{"compound": "Tl3CeSc2S6", "space_group": "C2/m", "method": "r2SCAN+rVV10", "volume [Å³ per atom]": 24.6}
{"compound": "RbAgF2", "space_group": "R-3m", "method": "r2SCAN+D4", "remark": "doubtful: it includes the strain energy of another functional's geometry", "formation energy [eV per atom]": -1.95}
{"compound": "RuNi3Si8", "space_group": "Pm-3m", "method": "GFN1-xTB (tight binding)", "lowest optical phonon at the zone centre (negative if imaginary) [cm⁻¹]": -79.52}
{"compound": "CoAl2", "space_group": "#227", "method": "r²SCAN", "electrons per atom (filled shells, Co 3d)": 8.1, "band centre from the Fermi level (filled shells, Co 3d) [eV]": -1.79, "electrons per atom (filled shells, Al 3p)": 2.2, "band centre from the Fermi level (filled shells, Al 3p) [eV]": -4.32}
{"compound": "La4IrCu3", "space_group": "#25", "method": "r²SCAN", "magnetisation [T]": 0.023, "spin polarisation at Fermi level [%]": -6}
{"compound": "β-TiIr", "space_group": "#221", "system": "at 8 GPa", "method": "r2SCAN+rVV10", "reflectance at 589 nm [%]": 41.57, "refractive index at 589 nm": 3.514, "extinction coefficient at 589 nm": 1.919, "refractive index at 193 nm": 1.019, "extinction coefficient at 193 nm": 2.812}
{"compound": "Li3TaNb2Co3Al3", "space_group": "#9", "method": "SG4", "volume [Å³ per atom]": 13.3}
{"compound": "ZnSe", "space_group": "Fm-3m", "method": "r²SCAN", "nearest neighbours (Zn–Se) [Å]": 2.66}
{"compound": "MnFe2Co3", "space_group": "#123", "method": "PBEsol+DMFT", "largest lasting moment of a d shell in the paramagnet [μB]": 3.237, "largest instantaneous moment of a d shell [μB]": 3.468}
{"compound": "Ba2MnGaS5", "space_group": "#36", "method": "r2SCAN+rVV10 shifted to the HSE06 gap", "refractive index at long wavelengths": 2.53, "electronic permittivity": 6.39, "refractive index at 589 nm": 2.64, "birefringence at long wavelengths": 0.191, "birefringence at 589 nm": 0.094, "onset of direct absorption at 1 per μm [eV]": 0.81}
{"compound": "FeVO4", "space_group": "#74", "method": "r2SCAN+U", "distance to the next valence band of its spin [eV]": 0.27}
{"compound": "Ge0.90625Sn0.09375/ZnS0.5Se0.4375Te0.0625 on GaAs(110)", "method": "HSE06+SOC", "hole barrier from the first layer into the second [eV]": 1.768, "computed first layer's gap [eV]": 0.366, "computed second layer's gap [eV]": 2.313}